r2SCAN meta-GGA run on ScMnPt2 [P4/mmm] finished: modulus of elasticity in shear = 70.7 GPa, elastic modulus = 185 GPa, Poisson's coefficient ν = 0.31, density = 12.8 g/cm3, B = 163 GPa, universal elastic anisotropy (AU) = 0.40
r2SCAN meta-GGA run on Mn2AuGa [P4/mmm] finished: modulus of elasticity in shear = 49.4 GPa, elastic modulus = 128 GPa, Poisson's coefficient ν = 0.30, density = 10.1 g/cm3, B = 106 GPa, universal elastic anisotropy (AU) = 1.1
r2SCAN meta-GGA run on ZrBeSi [P6_3/mmc] finished: modulus of elasticity in shear = 123 GPa, elastic modulus = 288 GPa, Poisson's coefficient ν = 0.17, density = 4.89 g/cm3, B = 144 GPa, universal elastic anisotropy (AU) = 0.12; vs expt.: density = 4.95 g/cm³ (filled NiAs type, X-ray diffraction)
r²SCAN+rVV10 run on KZnAs [P-6m2] finished: modulus of elasticity in shear = 26.3 GPa, elastic modulus = 64.1 GPa, Poisson's coefficient ν = 0.22, density = 3.84 g/cm3, B = 33.6 GPa, universal elastic anisotropy (AU) = 1.7
r2SCAN meta-GGA run on Ti3VIn2 [P-3m1] finished: modulus of elasticity in shear = 44.9 GPa, elastic modulus = 117 GPa, Poisson's coefficient ν = 0.30, density = 6.53 g/cm3, B = 96.6 GPa, universal elastic anisotropy (AU) = 1.4
r2SCAN meta-GGA run on La5Ga2Te [I4/mcm] finished: modulus of elasticity in shear = 18.2 GPa, elastic modulus = 47.7 GPa, Poisson's coefficient ν = 0.31, density = 6.41 g/cm3, B = 41.6 GPa
r2SCAN meta-GGA run on La8CoAg2 [C2/m] finished: modulus of elasticity in shear = 10.7 GPa, elastic modulus = 28.6 GPa, Poisson's coefficient ν = 0.34, density = 6.37 g/cm3, B = 29.2 GPa, universal elastic anisotropy (AU) = 1.5
r²SCAN+U run on β-vanadium(V) oxide finished: modulus of elasticity in shear = 38 GPa, elastic modulus = 90 GPa
r²SCAN+rVV10 run on Ba4Rh [Cmmm] finished: modulus of elasticity in shear = 5.2 GPa, elastic modulus = 13.5 GPa, Poisson's coefficient ν = 0.29, density = 4.28 g/cm3, B = 10.6 GPa, universal elastic anisotropy (AU) = 3.3
r2SCAN meta-GGA run on YRh3O6 [P2_12_12_1] finished: modulus of elasticity in shear = 78 GPa, elastic modulus = 207 GPa
r2SCAN meta-GGA run on CaCdO2 [R-3m] finished: modulus of elasticity in shear = 60 GPa, elastic modulus = 156 GPa
r2SCAN meta-GGA run on YbCo2Si2 [I4/mmm] finished: modulus of elasticity in shear = 103 GPa, elastic modulus = 249 GPa
r2SCAN meta-GGA run on SrCaZn2O4 [P21/c] finished: modulus of elasticity in shear = 55 GPa, elastic modulus = 135 GPa
r2SCAN meta-GGA run on HfCuGa [P6_3/mmc] finished: modulus of elasticity in shear = 80.0 GPa, elastic modulus = 202 GPa, Poisson's coefficient ν = 0.26, density = 10.8 g/cm3, B = 140 GPa, universal elastic anisotropy (AU) = 0.23
r2SCAN meta-GGA run on ZnGa4Al5 [Pmmm] finished: modulus of elasticity in shear = 15.8 GPa, elastic modulus = 44.2 GPa, Poisson's coefficient ν = 0.40, density = 4.89 g/cm3, B = 75.8 GPa, universal elastic anisotropy (AU) = 0.25
r2SCAN meta-GGA run on Sc4CuZnAl2 [R-3m] finished: modulus of elasticity in shear = 50.8 GPa, elastic modulus = 127 GPa, Poisson's coefficient ν = 0.25, density = 4.02 g/cm3, B = 84.3 GPa, universal elastic anisotropy (AU) = 1.6